Simulation summary

Formula  Symmetry  Functional  Result
spinel Ge₃N₄  -  r²SCAN  conventional cell volume (Z = 8) 556.2 Å³
InGa₂Al₂P₅  #119  PET-OMat-S (machine-learned potential)  conventional cell volume 438.1 Å³; number of formula units Z 2
Cu4In3AlO8  C2/m  LDA  conventional cell volume 400.3 Å³; number of formula units Z 2
FeCo₂Ni₃Pd₂  #6  PBEsol  conventional cell volume 93.61 Å³; number of formula units Z 1; volume per atom 11.70 Å³